LiMgIn3P4 [I222], bands: hse06, direction: fastest, kelvin: 300, field: 100, length: 50, alpha: 1.33, height: 0.53 / ensemble Monte Carlo (on r2SCAN's valleys corrected by HSE06, with an input set by hand) (remark: with an input chosen by hand) / maximum drift velocity of electrons 2.13 10⁷ cm/s / field at which electrons reach 90% of their maximum velocity 19 kV/cm / field at the electrons' peak velocity 27 kV/cm / fall of the electrons' velocity between the field of its maximum and twice that field 28 % / drift velocity of electrons at 100 kV/cm 1.12 10⁷ cm/s / mean energy of electrons at 100 kV/cm 0.660 eV
TiGeO4 [Cmmm] / ensemble Monte Carlo (on r2SCAN's valleys corrected by HSE06) / maximum drift velocity of electrons 1.815 10⁷ cm/s / field at which electrons reach 90% of their maximum velocity 610 kV/cm / electron mobility along the field by Monte Carlo 150 cm²/(V s) / mean energy of electrons at 100 kV/cm 0.054 eV / mean velocity of electrons over their first 50 nm at 100 kV/cm 0.84 10⁷ cm/s / drift velocity of electrons at 100 kV/cm 0.88 10⁷ cm/s